Calculated properties

r2SCAN meta-GGA predicts that W2Al4Si (P2/m) has a formation enthalpy of -0.2 eV/atom.
r²SCAN+U shifted to the HSE06 gap gives Nb2VO6 (P42/mnm) a long-wavelength refractive index of 3.03, a high-frequency dielectric constant of 9.18, a n(589 nm) of 2.11, an optical birefringence (λ → ∞) of 0.190, a Δn at 589 nm of 0.622 and a direct absorption onset at α = 1 μm⁻¹ of 0.97 eV.
MS-B86bl gives MgHf2C (P63/mmc) a mean atomic volume of 18 Å3/atom.
HSE06 hybrid DFT gives Sr2LaSbO6 (P21/c) a calculated Eg (direct) of 5.72 eV and a calculated electronic band gap Eg with SOC included of 5.51 eV.
r²SCAN+SOC predicts that RbIF8 (P4/nmm) has a spin splitting of the valence band of 0.00 meV, a coefficient α of the SOC-induced valence-band spin splitting of 0.00 eV Å, a conduction band spin-splitting energy of 0.00 meV and a k-linear conduction-band spin-splitting coefficient of 0.00 eV Å.
r²SCAN with HSE06 band edges gives a Pm-on-Ag substitution in AgZnAlF6 (P-31c) (at the allowed chemical potentials that minimize its formation energy) (remark: further charges may be stable) a formation energy ΔEf with the Fermi level at the center of the bandgap of 3.79 eV.
MACE-MPA-0 (machine-learned potential) predicts that a neutral La vacancy defect (15-fold site) in La3Cu3Al (P21/m) (28 atoms per supercell, pure elements as reference) has a defect formation enthalpy ΔHf of 1.9 eV.
r2SCAN meta-GGA gives Li2Rh2Zn2B (I4/mmm) a D_calc of 5.45 g/cm^3, an E_hull (compound itself excluded from the hull) of 181 meV per atom, a cohesive energy of 3.58 eV/atom and a DOS at the Fermi level of 0.25 per eV per atom.
r2SCAN meta-GGA gives C12H12BIN2O3 (P-1) a r²SCAN energy gap without spin-orbit interaction of 2.81 eV.
PET-OMat-S (machine-learned potential) predicts that HfCo5 (F-43m) has a formation enthalpy of -0.1 eV/atom.
r2SCAN meta-GGA predicts that Cu2Au2Sn (P4/mbm) has a N_3d(EF) of Cu in states/(eV·Cu atom) of 0.072, a N_5d(EF) of Au in states/(eV·Au atom) of 0.064, a N_5s(EF) of Sn in states/(eV·Sn atom) of 0.077 and a N_5p(EF) of Sn in states/(eV·Sn atom) of 0.40.
r²SCAN+SOC gives Pt2NiGe (P4/mmm) a magnetocrystalline anisotropy K of 5.17 MJ/m³ and a magnetic anisotropy energy (MAE) of 1.8 meV per magnetic atom.